Calculated properties

Compound; Symmetry; Theory; Result
WNi4P16; C2/c; DFT-r2SCAN; "main component Vzz of the EFG tensor at W -6.60 ×10²¹ V/m²; quadrupole asymmetry parameter for tungsten 0.38"
Cu2FeIrO4; P-3m1; r2SCAN+U; "main component Vzz of the EFG tensor at Cu -7.86 ×10²¹ V/m²; quadrupole asymmetry parameter for copper 0.01; magnitude of e²qQ/h at the Cu site 41.8 MHz; max. NQR freq. (Cu) 20.9 MHz; main component Vzz of the EFG tensor at Fe 4.46 ×10²¹ V/m²; quadrupole asymmetry parameter for iron 0.00"
CH7F5N4Zr; Pnma; r2SCAN+rVV10; "main component Vzz of the EFG tensor at Zr -9.03 ×10²¹ V/m²; quadrupole asymmetry parameter for zirconium 0.77; magnitude of e²qQ/h at the Zr site 38.4 MHz; max. NQR freq. (Zr) 10.6 MHz; main component Vzz of the EFG tensor at C 2.55 ×10²¹ V/m²; quadrupole asymmetry parameter for carbon 0.13"
titanium(IV) fluoride; C2/c; r2SCAN+rVV10; "main component Vzz of the EFG tensor at Ti -2.29 ×10²¹ V/m²; quadrupole asymmetry parameter for titanium 0.40; magnitude of e²qQ/h at the Ti site 13.7 MHz; max. NQR freq. (Ti) 2.88 MHz"
TlPbInCl6; P312; r2SCAN+rVV10; "main component Vzz of the EFG tensor at Tl 0.11 ×10²¹ V/m²; quadrupole asymmetry parameter for thallium 0.00; main component Vzz of the EFG tensor at Pb 7.59 ×10²¹ V/m²; quadrupole asymmetry parameter for lead 0.00; main component Vzz of the EFG tensor at In -0.174 ×10²¹ V/m²; quadrupole asymmetry parameter for indium 0.00"
LiWSbO6; Pbcn; DFT-r2SCAN; "main component Vzz of the EFG tensor at Sb 5.54 ×10²¹ V/m²; quadrupole asymmetry parameter for antimony 0.87; magnitude of e²qQ/h at the Sb site 72.7 MHz; max. NQR freq. (Sb) 19.6 MHz"
VS2F5; P1; r2SCAN+U+rVV10; "main component Vzz of the EFG tensor at V 1.69 ×10²¹ V/m²; quadrupole asymmetry parameter for vanadium 0.14; magnitude of e²qQ/h at the V site 2.12 MHz; max. NQR freq. (V) 0.454 MHz"
ScAg4In; F-43m; DFT-r2SCAN; "main component Vzz of the EFG tensor at Sc 0.00 ×10²¹ V/m²; main component Vzz of the EFG tensor at Ag -9.74 ×10²¹ V/m²; quadrupole asymmetry parameter for silver 0.00; main component Vzz of the EFG tensor at In 0.00 ×10²¹ V/m²"
Sr2FeScAsO3; P4/nmm; DFT-r2SCAN; "main component Vzz of the EFG tensor at As -1.75 ×10²¹ V/m²; quadrupole asymmetry parameter for arsenic 0.64; magnitude of e²qQ/h at the As site 13.2 MHz; max. NQR freq. (As) 7.03 MHz"
Ag3NiBr2F6; C2/m; r2SCAN+U; "main component Vzz of the EFG tensor at Ni 5.95 ×10²¹ V/m²; quadrupole asymmetry parameter for nickel 0.15; magnitude of e²qQ/h at the Ni site 23.3 MHz; max. NQR freq. (Ni) 11.7 MHz; main component Vzz of the EFG tensor at Br -29.1 ×10²¹ V/m²; quadrupole asymmetry parameter for bromine 0.79"
nickel cobalt sulphide; Fd-3m; DFT-r2SCAN; "main component Vzz of the EFG tensor at Ni 0.00 ×10²¹ V/m²; main component Vzz of the EFG tensor at Co -3.03 ×10²¹ V/m²; quadrupole asymmetry parameter for cobalt 0.00; magnitude of e²qQ/h at the Co site 30.7 MHz; max. NQR freq. (Co) 6.59 MHz; main component Vzz of the EFG tensor at S 0.36 ×10²¹ V/m²"
La4AlSnO; Cmcm; DFT-r2SCAN; "main component Vzz of the EFG tensor at O 3.32 ×10²¹ V/m²; quadrupole asymmetry parameter for oxygen 0.01; magnitude of e²qQ/h at the O site 2.06 MHz; max. NQR freq. (O) 0.617 MHz"
Mg2VCl6; C2/m; r2SCAN+U+rVV10; "main component Vzz of the EFG tensor at Mg 0.23 ×10²¹ V/m²; quadrupole asymmetry parameter for magnesium 0.07; magnitude of e²qQ/h at the Mg site 1.11 MHz; max. NQR freq. (Mg) 0.332 MHz; main component Vzz of the EFG tensor at V -0.23 ×10²¹ V/m²; quadrupole asymmetry parameter for vanadium 0.09"
potassium dioxodithiomolybdate; C2/c; r2SCAN+rVV10; "main component Vzz of the EFG tensor at S 3.36 ×10²¹ V/m²; quadrupole asymmetry parameter for sulfur 0.63; magnitude of e²qQ/h at the S site 5.64 MHz; max. NQR freq. (S) 3.00 MHz"
Ta4Ga2CN; P-3m1; DFT-r2SCAN; "main component Vzz of the EFG tensor at N -0.31 ×10²¹ V/m²; quadrupole asymmetry parameter for nitrogen 0.00; magnitude of e²qQ/h at the N site 0.151 MHz; max. NQR freq. (N) 0.113 MHz"
Ca2Ni6BP; R-3m; DFT-r2SCAN; "main component Vzz of the EFG tensor at Ca -1.00 ×10²¹ V/m²; quadrupole asymmetry parameter for calcium 0.00; magnitude of e²qQ/h at the Ca site 0.986 MHz; max. NQR freq. (Ca) 0.211 MHz; main component Vzz of the EFG tensor at Ni -1.04 ×10²¹ V/m²; quadrupole asymmetry parameter for nickel 0.18"
SrSc2Ir9; R-3m; DFT-r2SCAN; "main component Vzz of the EFG tensor at Sr 6.57 ×10²¹ V/m²; quadrupole asymmetry parameter for strontium 0.00; magnitude of e²qQ/h at the Sr site 48.4 MHz; max. NQR freq. (Sr) 8.07 MHz; main component Vzz of the EFG tensor at Sc 1.44 ×10²¹ V/m²; quadrupole asymmetry parameter for scandium 0.00"
Ti5Ga3Al; P63/mcm; DFT-r2SCAN; "main component Vzz of the EFG tensor at Ga -6.45 ×10²¹ V/m²; quadrupole asymmetry parameter for gallium 0.13; magnitude of e²qQ/h at the Ga site 26.7 MHz; max. NQR freq. (Ga) 13.4 MHz; main component Vzz of the EFG tensor at Al -0.76 ×10²¹ V/m²; quadrupole asymmetry parameter for aluminum 0.00"
C18H20N2O4S2; P-1; r2SCAN+rVV10; "main component Vzz of the EFG tensor at N -8.96 ×10²¹ V/m²; quadrupole asymmetry parameter for nitrogen 0.28; magnitude of e²qQ/h at the N site 4.43 MHz; max. NQR freq. (N) 3.63 MHz; main component Vzz of the EFG tensor at S -1.52 ×10²¹ V/m²; quadrupole asymmetry parameter for sulfur 0.15"
Zr2RhGa3; Cm; DFT-r2SCAN; "main component Vzz of the EFG tensor at Rh 5.04 ×10²¹ V/m²; quadrupole asymmetry parameter for rhodium 0.76"
Ta4NiP; I422; DFT-r2SCAN; "main component Vzz of the EFG tensor at Ta -19.4 ×10²¹ V/m²; quadrupole asymmetry parameter for tantalum 0.85; magnitude of e²qQ/h at the Ta site 1488 MHz; max. NQR freq. (Ta) 294 MHz; main component Vzz of the EFG tensor at Ni 5.14 ×10²¹ V/m²; quadrupole asymmetry parameter for nickel 0.00"
YCu2Al5; Immm; DFT-r2SCAN; "main component Vzz of the EFG tensor at Y 6.31 ×10²¹ V/m²; quadrupole asymmetry parameter for yttrium 0.20; main component Vzz of the EFG tensor at Cu -0.56 ×10²¹ V/m²; quadrupole asymmetry parameter for copper 0.99; magnitude of e²qQ/h at the Cu site 2.97 MHz; max. NQR freq. (Cu) 1.71 MHz"
BaPd2InSb; P4/nmm; r2SCAN+rVV10; "main component Vzz of the EFG tensor at Ba -1.04 ×10²¹ V/m²; quadrupole asymmetry parameter for barium 0.00; magnitude of e²qQ/h at the Ba site 5.96 MHz; max. NQR freq. (Ba) 2.98 MHz; main component Vzz of the EFG tensor at In -5.61 ×10²¹ V/m²; quadrupole asymmetry parameter for indium 0.00"
Rh3AgIn4; R-3m; DFT-r2SCAN; "main component Vzz of the EFG tensor at Ag 1.13 ×10²¹ V/m²; quadrupole asymmetry parameter for silver 0.00"
Tl3Mn2VF9; P-3m1; r2SCAN+U; "main component Vzz of the EFG tensor at Mn -0.037 ×10²¹ V/m²; quadrupole asymmetry parameter for manganese 0.00; magnitude of e²qQ/h at the Mn site 0.295 MHz; max. NQR freq. (Mn) 0.088 MHz; main component Vzz of the EFG tensor at V 0.034 ×10²¹ V/m²; quadrupole asymmetry parameter for vanadium 0.00"
Y3Rh2AuZn3; P-62m; DFT-r2SCAN; "main component Vzz of the EFG tensor at Y -2.20 ×10²¹ V/m²; quadrupole asymmetry parameter for yttrium 0.76; main component Vzz of the EFG tensor at Rh 9.89 ×10²¹ V/m²; quadrupole asymmetry parameter for rhodium 0.00; main component Vzz of the EFG tensor at Zn 0.96 ×10²¹ V/m²; quadrupole asymmetry parameter for zinc 0.50"
LaNiPN; P4/nmm; DFT-r2SCAN; "main component Vzz of the EFG tensor at La -5.58 ×10²¹ V/m²; quadrupole asymmetry parameter for lanthanum 0.00; magnitude of e²qQ/h at the La site 27.8 MHz; max. NQR freq. (La) 5.96 MHz; main component Vzz of the EFG tensor at Ni -0.47 ×10²¹ V/m²; quadrupole asymmetry parameter for nickel 0.00"
K2Mn3Br8; C2/m; r2SCAN+U+rVV10; "main component Vzz of the EFG tensor at K -1.55 ×10²¹ V/m²; quadrupole asymmetry parameter for potassium 0.13; magnitude of e²qQ/h at the K site 2.26 MHz; max. NQR freq. (K) 1.14 MHz"
LiZn2F5; Cmcm; DFT-r2SCAN; "main component Vzz of the EFG tensor at Li 0.062 ×10²¹ V/m²; quadrupole asymmetry parameter for lithium 0.45; magnitude of e²qQ/h at the Li site 0.059 MHz; max. NQR freq. (Li) 0.031 MHz; main component Vzz of the EFG tensor at Zn -1.53 ×10²¹ V/m²; quadrupole asymmetry parameter for zinc 0.59"
Ca6Tc2N6H; R-3; DFT-r2SCAN; main component Vzz of the EFG tensor at H -0.02 ×10²¹ V/m²
Nb2AuAl3; P63/mmc; DFT-r2SCAN; "main component Vzz of the EFG tensor at Nb -5.34 ×10²¹ V/m²; quadrupole asymmetry parameter for niobium 0.00; magnitude of e²qQ/h at the Nb site 41.3 MHz; max. NQR freq. (Nb) 6.88 MHz; main component Vzz of the EFG tensor at Al 0.27 ×10²¹ V/m²; quadrupole asymmetry parameter for aluminum 0.48"
Li3SrCuN2; I41md; DFT-r2SCAN; "main component Vzz of the EFG tensor at Sr -9.08 ×10²¹ V/m²; quadrupole asymmetry parameter for strontium 0.60; magnitude of e²qQ/h at the Sr site 67.0 MHz; max. NQR freq. (Sr) 10.8 MHz; main component Vzz of the EFG tensor at Cu -8.86 ×10²¹ V/m²; quadrupole asymmetry parameter for copper 0.10"